DFT results

According to r2SCAN, N1 Zn1 Zr3 (space group Pm-3m) has a mean Zr Bader volume of 16.9 Å^3, a mean Zn Bader volume of 24.4 Å^3 and a mean N Bader volume of 12.2 Å^3.

At the optPBE-vdW level, Au1 O2 Sb1 (space group P6<sub>3</sub>/mmc) shows an average DOS within approximately ±0.2 eV of the Fermi level of 0.066 states/eV per atom.

At the r2SCAN+rVV10 with HSE06 band edges level, a sulfur self-interstitial in Ge4 S1 Se3 (space group P-1) (remark: further charges may be stable) shows a zero-phonon line energy E<sub>ZPL</sub> for capture of an electron by the defect with charge +2 of 1.06 eV and a mean phonon energy ħω for electron capture at q = +2 of 11 meV.

According to CHGNet 0.3.0 (machine-learned potential), Mo1 Sn1 W1 (space group I4/mmm) (-1% biaxial strain in the (001) plane) (remark: doubtful: it relaxed to a cell whose proportions differ from the given one's by over 8%) has a cell volume per atom of 19.7 Å^3/atom.